First-principles data

Na3Ag3ZnCl8 (#166); r²SCAN shifted to the HSE06 gap; static refractive index n(0) 1.77; high-frequency dielectric constant 3.13; optical constant n at 589 nm 1.80; long-wavelength birefringence 0.023; Δn at 589 nm 0.025; Abbe number (νd) 40
K7SrLu2B15O30 (#155); r²SCAN shifted to the HSE06 gap; static refractive index n(0) 1.54; high-frequency dielectric constant 2.38; optical constant n at 589 nm 1.55; long-wavelength birefringence 0.004; Δn at 589 nm 0.005; Abbe number (νd) 73
Cs5AsS4Cl2 (Amm2); r²SCAN+rVV10 shifted to the HSE06 gap; static refractive index n(0) 1.78; high-frequency dielectric constant 3.17; optical constant n at 589 nm 1.82; long-wavelength birefringence 0.014; Δn at 589 nm 0.015; Abbe number (νd) 24
Rb3NdY2S6 (#12); r²SCAN+rVV10 shifted to the HSE06 gap; static refractive index n(0) 2.14; high-frequency dielectric constant 4.59; optical constant n at 589 nm 2.24; long-wavelength birefringence 0.088; Δn at 589 nm 0.111; Abbe number (νd) 15